crystal	symmetry	method	result
Ag2 Bi1 La1 O2 Se2	P4mm	r2SCAN shifted to the HSE06 gap	index of refraction at 589 nm for light polarized perpendicular to the c-axis 3.10; index of refraction along c at a wavelength of 589 nm 3.21
CsTlCdBr4	P21/m	r2SCAN shifted to the HSE06 gap + spin-orbit coupling	refractive index along the b axis at 589 nm 1.94; 589 nm index of refraction with vibration direction approximately normal to (100) 1.97; refractive index (589 nm, 5° from c) 2.03
Ba3 Mo1 N4	Pbca	r2SCAN shifted to the HSE06 gap	n (E ∥ a, λ = 589 nm) 2.46; refractive index along the b axis at 589 nm 2.49; index of refraction along c at a wavelength of 589 nm 2.53
CuC$_{10}$N$_2$H$_6$I$_4$Br$_2$	P$\bar{1}$	r2SCAN+rVV10 shifted to the HSE06 gap	refractive index (589 nm, 46° from c) 1.87; refractive index for 589 nm light polarised at an angle of 28° to the b-axis 1.95; 589 nm refractive index along an indicatrix axis inclined at 37° to a 2.32
B10 H4 K4 O19	C2/c	r2SCAN shifted to the HSE06 gap	refractive index (589 nm, 35° from c) 1.52; refractive index along the b axis at 589 nm 1.53; 589 nm refractive index along an indicatrix axis inclined at 41° to a 1.56
C$_{10}$H$_8$Br$_2$CdCl$_2$N$_2$	P2$_1$/c	r2SCAN+rVV10 shifted to the HSE06 gap	589 nm refractive index along an indicatrix axis inclined at 26° to a 1.66; refractive index along the b axis at 589 nm 1.93; refractive index (589 nm, 25° from c) 1.99
PdSb$_2$F$_{12}$ (palladium(II) hexafluoroantimonate)	P$\bar{1}$	r2SCAN+rVV10 shifted to the HSE06 gap	refractive index (589 nm, 16° from c) 1.52; refractive index for 589 nm light polarised at an angle of 31° to the b-axis 1.58; 589 nm refractive index along an indicatrix axis inclined at 50° to a 1.63
O6 Rh1 Sr2 Zn1	P2$_1$/c	r2SCAN shifted to the HSE06 gap	refractive index for 589 nm light polarised at an angle of 44° to the b-axis 2.04; refractive index (589 nm, 39° from c) 2.19; 589 nm refractive index along an indicatrix axis inclined at 30° to a 2.30
Bi4 Sc2 Sr3	C2/m	r2SCAN shifted to the HSE06 gap + spin-orbit coupling	589 nm refractive index along an indicatrix axis inclined at 50° to a 3.27; refractive index (589 nm, 16° from c) 3.75; refractive index along the b axis at 589 nm 3.56
At1 Lu1 Te1	Pmmn	r2SCAN+rVV10 shifted to the HSE06 gap	n (E ∥ a, λ = 589 nm) 2.87; refractive index along the b axis at 589 nm 2.99; index of refraction along c at a wavelength of 589 nm 2.66
Ca4GeBr4	C2/m	r2SCAN+rVV10 shifted to the HSE06 gap	589 nm refractive index along an indicatrix axis inclined at 18° to a 2.72; refractive index along the b axis at 589 nm 2.79; refractive index (589 nm, 48° from c) 2.82
Ba2 N2 Te1	C2/c	r2SCAN+rVV10 shifted to the HSE06 gap	refractive index for 589 nm light polarised at an angle of 24° to the b-axis 3.12; refractive index (589 nm, 32° from c) 2.40; 589 nm refractive index along an indicatrix axis inclined at 16° to a 2.35